DFT results

Q: What does r2SCAN give for orthorhombic K3Cu2O4 in Cmcm, no. 63?
A: The largest atom-resolved magnetic moment is 0.59 μ_B, the J_s is 0.00 T and the energy of the lowest non-ferromagnetic order relative to the ferromagnetic state is -8 meV per magnetic atom.

Task: estimate the PBE result for gallium nitride (2.5 GPa).
Answer: computed bandgap 1.81 eV
As measured, GaN (P63mc) at ambient pressure has a band gap of 3.39 eV (300 K).

Task: estimate the PBE result for tetragonal LaCu2Si2 in I4/mmm, no. 139.
Answer: atomic volume 17.3 A^3/atom

Task: estimate the LDA result for Sr(OH)F·H2O in Pmc21 (compare: mixture).
Answer: DFT-LDA atomic volume 9.25 A^3/atom and energy of formation ΔE_f (DFT-LDA) -2.201 eV atom⁻¹

Q: What does PET-OMAD-S (machine-learned potential) give for orthorhombic K2AgP in Cmcm, no. 63?
A: The bulk modulus is 24 GPa.

Task: estimate the r2SCAN result for hexagonal calcium metaantimonate in P63/mcm, no. 193.
Answer: magnetic moment per atom 0.00 Bohr magnetons per atom

Q: What does r²SCAN+rVV10 give for rhombohedral Eu2AsI in R-3m, no. 166?
A: The ρ is 6.49 g/cm3, the energy above the convex hull of competing phases is -50 meV/atom, the atomization energy per atom is 4.00 eV atom⁻¹ and the density of states at the Fermi level is 0.33 per eV per atom.

Task: estimate the PBE result for monoclinic Pd5As in C2/m, no. 12.
Answer: magnetic moment per atom 0.00 Bohr magnetons per atom

Task: estimate the r2SCAN result for filled skutterudite LaFe4Sb12.
Answer: largest atom-resolved magnetic moment 1.13 μ_B, J_s 0.00 T, absolute DOS spin polarization at E_F 0.0 % and energy of the lowest non-ferromagnetic order relative to the ferromagnetic state -16 meV per magnetic atom

Task: estimate the r2SCAN result for orthorhombic ZrCoSn in Pnma, no. 62.
Answer: energy above the convex hull of competing phases 53 meV/atom

Task: estimate the GW (G₀W₀@PBE) result for aluminum arsenide (+1% (001) biaxial strain).
Answer: computed bandgap 1.98 eV
As measured, unstrained AlAs (zinc blende, F-43m) has a band gap of 2.2 eV (300 K).

Task: estimate the r²SCAN+rVV10 result for orthorhombic Bi2PtO2Br4 in Pnnm, no. 58.
Answer: ρ 7.76 g/cm3, energy above the convex hull of competing phases 39 meV/atom and atomization energy per atom 3.46 eV atom⁻¹